Within HSE06 + SOC, holes in Ta3NaN5 [Cmcm, No. 63] is found to have a max. power factor/τ (T = 600 K) of 0.89 ×10¹⁰ W/(m K² s) and a max. power factor/τ (T = 900 K) of 1.1 ×10¹⁰ W/(m K² s).

Cu on the In site (Cu_In) in HfInCuS4 [Imma, No. 74] (under the most favorable growth conditions for the defect) was studied in r²SCAN with HSE06 band edges, where its formation energy (charge -1, Fermi level at VBM) equals 1.40 eV and its formation energy (charge -2, Fermi level at VBM) equals 2.45 eV.

Within r²SCAN+U+rVV10, Ca3MnI8 [R-3m] is found to have a highest spin moment in any atom-centred sphere of 4.66 Bohr magnetons.

Within r²SCAN+rVV10, As3SeI7 [Cm] is found to have a minimum As–Se interatomic distance of 2.58 Å and a minimum As–I interatomic distance of 2.66 Å.

Within DFT-r2SCAN, AgMg3Ba [P2_1/m, No. 11] is found to have an elastic constant C11 of 52.6 GPa, an elastic constant C12 of 18.8 GPa, an elastic constant C13 of 22.0 GPa, an elastic constant C22 of 40.5 GPa, an elastic constant C23 of 23.4 GPa and an elastic constant C33 of 59.4 GPa.

Within DFT-r2SCAN, Ba2Zn7In [P-4m2] is found to have an energy width ΔE of the hyperbolic window of 0.00 eV and a mean imaginary dielectric constant ε₂ due to interband transitions at wavelengths of 800 to 2500 nm of 33.

Ti4FeMgO10 [Amm2, No. 38] was studied in r²SCAN+U, where its vibrational Helmholtz energy A_vib at 50 K equals 72 meV atom⁻¹, its vibrational Helmholtz energy A_vib at 100 K equals 71 meV atom⁻¹, its vibrational Helmholtz energy A_vib at 200 K equals 64 meV atom⁻¹, its vibrational Helmholtz energy A_vib at 298 K equals 51 meV atom⁻¹, its vibrational Helmholtz energy A_vib at 600 K equals -26 meV atom⁻¹ and its vibrational Helmholtz energy A_vib at 1000 K equals -183 meV atom⁻¹.

Within DFT-HSE06, a Mg atom occupying a Ga lattice site (Mg_Ga) in Ga2Cu2Te3S [C2, No. 5] is found to have a transition level ε(-/0) measured from the VBM of 0.04 eV and a transition level ε(-/0) measured down from the CBM of 1.44 eV.